Zn₆Y₅Sr (space group Cmmm) was studied in DFT-r2SCAN, where its calculated energy gap equals 0.00 eV.
CaK₂AtO₆ (space group Fm-3m) was studied in DFT-r2SCAN, where its m(O) equals 0.16 μB.
Within DFT-r2SCAN, PdSrBaF₆ (space group Aea2) is found to have an electron effective mass along [010] of 24 m₀ and an electron effective mass me* along the a direction of 24 m₀.
Within PBEsol+DMFT at 600 K with a fixed double counting, paramagnetic, CuPd₄V₂ (space group Immm) (double counting: fixed, bands: pbesol, kelvin: 600) is found to have a band gap of the paramagnetic state from DMFT of 0.0 eV, a DMFT mass renormalization of 1.64, a coefficient of the T-linear electronic heat capacity per formula unit in DMFT of 25.5 mJ/(mol K²), a largest long-lived local moment of the paramagnet along a single axis from dynamical mean-field theory of 0.92 μB and a largest equal-time local moment ⟨m_z²⟩^(1/2) from dynamical mean-field theory (DMFT) of 2.17 μB.